[r2SCAN] Sn4Sr (Cmcm, No. 63): single-axis rms displacement u_rms (Sr, 0 K) = 0.047 angstrom, single-axis rms displacement u_rms (Sn, 0 K) = 0.047 angstrom
[r2SCAN] huntite-type YGa3(BO3)4 (R32): κL along the highest-κ direction at room temperature (r2SCAN, BTE) = 6.07 W/(m·K)
[r2SCAN] In3Mg5 (Fmmm, No. 69): bulk modulus B0 = 46 GPa
[r2SCAN] CaCu3Sn4O12 (Im-3): single-axis rms displacement u_rms (Ca, 0 K) = 0.056 angstrom, single-axis rms displacement u_rms (Cu, 0 K) = 0.039 angstrom, single-axis rms displacement u_rms (Sn, 0 K) = 0.029 angstrom, single-axis rms displacement u_rms (O, 0 K) = 0.056 angstrom